According to Boltzmann equation in PET-MAD, on a structure that the potential relaxed and DFT didn't, orthorhombic lithium metatitanate (Li2TiO3) (Cmc2_1) (temperature: 300) has an off-diagonal share of the lattice thermal conductivity at room temperature in an MLIP-based BTE calculation of 3 %, a relative contribution of four-phonon processes to the scattering of heat-carrying modes at room temperature, from the Boltzmann transport equation with a machine-learned potential of 5 % and a thermal-conductivity-weighted median phonon mean free path at room temperature from the BTE with a machine-learning interatomic potential of 29.1 nm.
According to Boltzmann equation in PET-MAD, on a structure that the potential relaxed and DFT didn't, tetragonal LuSF (P4/nmm) (temperature: 300) has an off-diagonal share of the lattice thermal conductivity at room temperature in an MLIP-based BTE calculation of 5 %, a relative contribution of four-phonon processes to the scattering of heat-carrying modes at room temperature, from the Boltzmann transport equation with a machine-learned potential of 6 % and a thermal-conductivity-weighted median phonon mean free path at room temperature from the BTE with a machine-learning interatomic potential of 15.9 nm.
According to Boltzmann equation in PET-MAD, on a structure that the potential relaxed and DFT didn't, Sr3BiN (Pm-3m) (temperature: 300) has an off-diagonal share of the lattice thermal conductivity at room temperature in an MLIP-based BTE calculation of 7 %, a relative contribution of four-phonon processes to the scattering of heat-carrying modes at room temperature, from the Boltzmann transport equation with a machine-learned potential of 12 % and a thermal-conductivity-weighted median phonon mean free path at room temperature from the BTE with a machine-learning interatomic potential of 7.3 nm.
At the Boltzmann equation in PET-OMat, on a structure that the potential relaxed and DFT didn't level, orthorhombic lithium uranate (Li2UO4) (Cmmm) (temperature: 300) shows an off-diagonal share of the lattice thermal conductivity at room temperature in an MLIP-based BTE calculation of 2 %, a relative contribution of four-phonon processes to the scattering of heat-carrying modes at room temperature, from the Boltzmann transport equation with a machine-learned potential of 7 % and a thermal-conductivity-weighted median phonon mean free path at room temperature from the BTE with a machine-learning interatomic potential of 40.7 nm.
At the Boltzmann equation in PET-MAD, on a structure that the potential relaxed and DFT didn't level, Hf2N2Te (P63/mmc) (temperature: 300) shows an off-diagonal share of the lattice thermal conductivity at room temperature in an MLIP-based BTE calculation of 1 %, a relative contribution of four-phonon processes to the scattering of heat-carrying modes at room temperature, from the Boltzmann transport equation with a machine-learned potential of 9 % and a thermal-conductivity-weighted median phonon mean free path at room temperature from the BTE with a machine-learning interatomic potential of 23.5 nm.
According to Boltzmann equation in PET-OMat, on a structure that the potential relaxed and DFT didn't, orthorhombic Pd3Rb2Te4 (Fddd) (temperature: 300) has an off-diagonal share of the lattice thermal conductivity at room temperature in an MLIP-based BTE calculation of 26 %, a relative contribution of four-phonon processes to the scattering of heat-carrying modes at room temperature, from the Boltzmann transport equation with a machine-learned potential of 22 % and a thermal-conductivity-weighted median phonon mean free path at room temperature from the BTE with a machine-learning interatomic potential of 6.3 nm.
According to Boltzmann equation in PET-OMAD, on a structure that the potential relaxed and DFT didn't, rhombohedral GaScO3 (R3c) (temperature: 300) has an off-diagonal share of the lattice thermal conductivity at room temperature in an MLIP-based BTE calculation of 7 %, a relative contribution of four-phonon processes to the scattering of heat-carrying modes at room temperature, from the Boltzmann transport equation with a machine-learned potential of 6 % and a thermal-conductivity-weighted median phonon mean free path at room temperature from the BTE with a machine-learning interatomic potential of 31.5 nm.
According to Boltzmann equation in PET-OMat, on a structure that the potential relaxed and DFT didn't, hexagonal In3BiEr2O9 (P6_3cm) (temperature: 300) has an off-diagonal share of the lattice thermal conductivity at room temperature in an MLIP-based BTE calculation of 8 %, a relative contribution of four-phonon processes to the scattering of heat-carrying modes at room temperature, from the Boltzmann transport equation with a machine-learned potential of 8 % and a thermal-conductivity-weighted median phonon mean free path at room temperature from the BTE with a machine-learning interatomic potential of 58.0 nm.
At the Boltzmann equation in PET-MAD, on a structure that the potential relaxed and DFT didn't level, orthorhombic TaCsTeO6 (Imma) (temperature: 300) shows an off-diagonal share of the lattice thermal conductivity at room temperature in an MLIP-based BTE calculation of 8 %, a relative contribution of four-phonon processes to the scattering of heat-carrying modes at room temperature, from the Boltzmann transport equation with a machine-learned potential of 11 % and a thermal-conductivity-weighted median phonon mean free path at room temperature from the BTE with a machine-learning interatomic potential of 15.8 nm.
According to Boltzmann equation in PET-MAD, on a structure that the potential relaxed and DFT didn't, KCuO2 (Cmcm) (temperature: 300) has an off-diagonal share of the lattice thermal conductivity at room temperature in an MLIP-based BTE calculation of 7 %, a relative contribution of four-phonon processes to the scattering of heat-carrying modes at room temperature, from the Boltzmann transport equation with a machine-learned potential of 19 % and a thermal-conductivity-weighted median phonon mean free path at room temperature from the BTE with a machine-learning interatomic potential of 5.1 nm.
At the Boltzmann equation in PET-MAD, on a structure that the potential relaxed and DFT didn't level, calcite-type scandium borate (temperature: 300) shows an off-diagonal share of the lattice thermal conductivity at room temperature in an MLIP-based BTE calculation of 3 %, a relative contribution of four-phonon processes to the scattering of heat-carrying modes at room temperature, from the Boltzmann transport equation with a machine-learned potential of 6 % and a thermal-conductivity-weighted median phonon mean free path at room temperature from the BTE with a machine-learning interatomic potential of 29.4 nm.
At the Boltzmann equation in PET-MAD, on a structure that the potential relaxed and DFT didn't level, Cs2CaSnO4 (Pnma) (temperature: 300) shows an off-diagonal share of the lattice thermal conductivity at room temperature in an MLIP-based BTE calculation of 36 %, a relative contribution of four-phonon processes to the scattering of heat-carrying modes at room temperature, from the Boltzmann transport equation with a machine-learned potential of 15 % and a thermal-conductivity-weighted median phonon mean free path at room temperature from the BTE with a machine-learning interatomic potential of 2.2 nm.
According to Boltzmann equation in PET-MAD, on a structure that the potential relaxed and DFT didn't, MgNb2O4 (Pmma) (temperature: 300) has an off-diagonal share of the lattice thermal conductivity at room temperature in an MLIP-based BTE calculation of 1 %, a relative contribution of four-phonon processes to the scattering of heat-carrying modes at room temperature, from the Boltzmann transport equation with a machine-learned potential of 3 % and a thermal-conductivity-weighted median phonon mean free path at room temperature from the BTE with a machine-learning interatomic potential of 38.0 nm.
At the Boltzmann equation in PET-OMat, on a structure that the potential relaxed and DFT didn't level, tetragonal ScDyOS2 (P4/nmm) (temperature: 300) shows an off-diagonal share of the lattice thermal conductivity at room temperature in an MLIP-based BTE calculation of 3 %, a relative contribution of four-phonon processes to the scattering of heat-carrying modes at room temperature, from the Boltzmann transport equation with a machine-learned potential of 13 % and a thermal-conductivity-weighted median phonon mean free path at room temperature from the BTE with a machine-learning interatomic potential of 11.5 nm.
According to Boltzmann equation in PET-MAD, on a structure that the potential relaxed and DFT didn't, orthorhombic AcBrCl2 (Cmcm) (temperature: 300) has an off-diagonal share of the lattice thermal conductivity at room temperature in an MLIP-based BTE calculation of 7 %, a relative contribution of four-phonon processes to the scattering of heat-carrying modes at room temperature, from the Boltzmann transport equation with a machine-learned potential of 13 % and a thermal-conductivity-weighted median phonon mean free path at room temperature from the BTE with a machine-learning interatomic potential of 13.5 nm.
According to Boltzmann equation in PET-MAD, on a structure that the potential relaxed and DFT didn't, trigonal SnAs2O6 (P-31m) (temperature: 300) has an off-diagonal share of the lattice thermal conductivity at room temperature in an MLIP-based BTE calculation of 11 %, a relative contribution of four-phonon processes to the scattering of heat-carrying modes at room temperature, from the Boltzmann transport equation with a machine-learned potential of 6 % and a thermal-conductivity-weighted median phonon mean free path at room temperature from the BTE with a machine-learning interatomic potential of 4.8 nm.